Calculated properties

formula	symmetry	case	theory	heat-carrier mean free path (median) [nm]	median vg (heat carriers) [km s⁻¹]	median lifetime of the phonons responsible for heat conduction [ps]
Cd2Sn2Sb3P	C2	at 300 K	r2SCAN+rVV10	160	1.9	69
YCrSeO6	P-31c	at 600 K	r2SCAN+U	16	3.4	4.6
CaMg5S6	C2/m	at 600 K	r²SCAN	11	4.0	2.3
Sm2TiO5	Pnma	at 600 K	r²SCAN	32	3.0	9.7
CoMn2Ti2S8	C2/m	at 600 K	r²SCAN	7.9	2.9	2.5
Pr2Be2GeO7	P-421m	at 300 K	r²SCAN	97	3.5	25
Zr3WN6	Cmc2_1	at 600 K	r²SCAN	18	3.2	5.0
Ga2CrSbO8	Cmmm	at 300 K	r2SCAN+U	26	3.9	5.3
SrMgSn(PO4)2	P-1	at 300 K	r²SCAN	13	2.2	5.1
norbergite (Mg3SiO4F2)	-	at 300 K	r²SCAN	37	4.4	7.4
La6MnGe2S14	P3	at 600 K	r²SCAN	30	2.5	7.2
InAl2P3	Cc	at 600 K	r²SCAN	220	3.3	57
Ba2BeP2	Ibam	at 300 K	r2SCAN+rVV10	37	2.1	16
Cu11V6O26	P-1	at 600 K	r²SCAN	8.1	2.7	2.7
NaCl-type TbS	-	at 600 K	r²SCAN	220	2.9	70
Sr6BiAl(BO3)6	R-3	at 600 K	r²SCAN	7.8	2.7	2.1
BiSeBr	Pnma	at 300 K	r2SCAN+rVV10	12	1.3	9.4
CsLa2CuSe4	Cmcm	at 300 K	r2SCAN+rVV10	31	1.8	16
MnGa2TeSe3	P1	at 300 K	r2SCAN+rVV10	82	1.9	37
YPtSb	F-43m	at 300 K	r²SCAN	33	2.1	14
Pd3(AsO4)2	P-1	at 300 K	r²SCAN	73	2.6	22
CsDyS2	R-3m	at 600 K	r2SCAN+rVV10	13	2.0	5.5
RbCu3Se2	P-3m1	at 300 K	r2SCAN+rVV10	7.3	1.8	4.4
La2EuS4	I-42d	at 600 K	r²SCAN	16	2.3	6.9
CsPr2Ag3Te5	Cmcm	at 300 K	r2SCAN+rVV10	27	1.4	15
SrCa3Se4	Cmmm	at 300 K	r2SCAN+rVV10	40	2.4	17
Sr6Sc2Al4O15	C2	at 300 K	r²SCAN	27	3.3	6.3
GdAlO3 perovskite	-	at 600 K	r²SCAN	27	3.2	8.0
LaZnAl11O19	P63mc	at 600 K	r²SCAN	9.5	4.0	2.1
Cs2KAs	P6_3/mmc	at 300 K	r2SCAN+rVV10	8.5	1.3	5.8
La2TeF4	R-3m	at 300 K	r²SCAN	14	2.3	6.0
ordered Sn0.5Ge0.5Se	Pmc2_1	at 600 K	r2SCAN+rVV10	6.5	1.5	4.2